tetragonal CaRhIn5 (P4/mmm, #123) by r²SCAN => Ca-3d N(E_F) per eV per Ca atom 0.33, Rh-4d N(E_F) per eV per Rh atom 0.37, In-5s N(E_F) per eV per In atom 0.046, In-5p N(E_F) per eV per In atom 0.26
orthorhombic MgGaAlS4 (Imma, #74) by r²SCAN => main component V_zz of the EFG tensor at Mg -0.35 ×10²¹ V/m², EFG asymmetry parameter η at the Mg site 0.94, magnitude of C_Q(Mg) 1.68 MHz, maximum magnesium nuclear quadrupole resonance (NQR) frequency 0.447 MHz, main component V_zz of the EFG tensor at Ga -2.15 ×10²¹ V/m², EFG asymmetry parameter η at the Ga site 1
A15 vanadium-gallium by r²SCAN (remark: without LO-TO splitting) => highest optical phonon frequency at Γ 266 cm⁻¹
hexagonal MnZn2 (P-62m, #189) by r²SCAN => product of resistivity and electron mean free path along the least favourable axis 19.5 ×10⁻¹⁶ Ω m²
monoclinic Sc2PtGe (P2_1/m, #11) by r²SCAN => formation energy -1.15 eV per atom
monoclinic BeAt2O6 (P2_1, #4) by r²SCAN => calculated E_g^dir 3.27 eV, calculated band gap with SOC 2.13 eV, calculated direct gap E_g,dir with spin-orbit coupling included 2.34 eV
monoclinic La3Sc5O12 (Pm, #6) by HSE06 => calculated energy band gap 5.81 eV
orthorhombic LaCuHf2N4 (Cmcm, #63), point defect H(i) by HSE06 => donor level (+/0) above E_v 1.01 eV, donor level (+/0) below E_c 0.00 eV
tetragonal V8Fe (I4/mmm, #139) by r²SCAN => atomic volume 12.9 Å^3/atom
InAl2N3 (Cmc21) by r²SCAN (remark: signs depend on the cell's orientation) => piezoelectric modulus d15 4.2 pC/N, piezoelectric modulus d24 3.7 pC/N, piezoelectric modulus d31 2.7 pC/N, piezoelectric modulus d32 2.6 pC/N, piezoelectric modulus d33 -6.0 pC/N
rhombohedral Sn3Ge4C (R3m, #160) by r²SCAN => electronic DOS in a window of about ±0.4 eV centered on the Fermi energy 0.139 states/eV per atom, ΔH_mix relative to Sn3Ge5 (P-43m) and Sn3C5 (P-43m) 98.08 meV atom⁻¹
triclinic Pb2SnS2Se (P1, #1), point defect P(Se) (next to 3 Pb and 3 Sn), site fraction 1/6 by HSE06 => calculated HOMO-LUMO gap 0.000 eV
Zr3BiTe (P21/m) by r2SCAN+rVV10 => C46 2.2 GPa
rhombohedral ordered MgS0.5Se0.5 (R-3m, #166), biaxial ε_∥ = +0.5%, (0001) plane by TASK => calculated direct gap E_g,dir 5.121 eV
alpha-disodium disulfide (P-62m, #189) by r²SCAN => refractive index for light polarized perpendicular to the c axis 1.715, n (E ∥ c) 2.133
orthorhombic TiTeSe4 (Imma, #74) by r2SCAN + spin-orbit coupling (remark: The undoped crystal's own electrons and holes change the coefficient by 10 μV/K or more up to 10¹⁸ per cm³ at 300 K, up to 10¹⁹ at 600 K and up to 10²⁰ at 900 K, and the second set's often at heavier doping and lower temperature too. Those values hang on the gap, and on giving electrons and holes the same relaxation time. r2SCAN usually makes a gap too narrow. HSE06 gives these bands a gap of 0.45 eV) => c-axis electrical conductivity per relaxation time σ/τ of the undoped material at room temperature 0.086 ×10¹⁸ per Ω m s, c-axis electrical conductivity per relaxation time σ/τ of the undoped material at 600 K 1.1 ×10¹⁸ per Ω m s, c-axis electrical conductivity per relaxation time σ/τ of the undoped material at 900 K 3.5 ×10¹⁸ per Ω m s